Calculated properties

| Crystal | Space group | Method | Static dielectric constant |
|---|---|---|---|
| ordered Sc₀.₅In₀.₅N | P3m1, no. 156 | PBE | 13 |